| Compound | Symmetry | Method | Result |
|---|---|---|---|
| Sc4Pd3Au | #6 | DFT-PBEsol | unit-cell volume (8 atoms) 147.6 Å³; volume per atom 18.45 Å³ |
| antiperovskite Sc3BIn | Pm-3m | revTPSS | unit-cell volume 101.3 Å³; number of formula units Z 1 |
| HfZrTiPd2Ni2As4 | #6 | PET-OMat-S (machine-learned potential) | unit-cell volume 184.8 Å³; number of atoms in the cell 11; volume per atom 16.80 Å³ |
| Pb2BeSTe2 | I4/mmm | DFT-r2SCAN | unit-cell volume (12 atoms) 369.5 Å³ |